{"formula": "ScSiSe₃", "sg": "P3̄1m", "xc": "PET-OMAD-S+D3(BJ) (machine-learned potential)", "unit cell volume [Å³]": 220.9, "number of formula units Z": 2}
{"formula": "K₃SmGa₃B₁₂S₁₂I", "sg": "P6₃22", "xc": "rev-vdW-DF2", "unit cell volume [Å³]": 1333, "number of formula units Z": 2}
{"formula": "ZnPbSi", "sg": "P63/mmc", "xc": "DFT-PBE", "unit cell volume [Å³]": 133.3, "number of atoms in the cell": 6}
{"formula": "CrFe5Zn2", "sg": "I4/mmm", "xc": "PET-OMat-S (machine-learned potential)", "unit cell volume [Å³]": 191.1, "number of formula units Z": 2}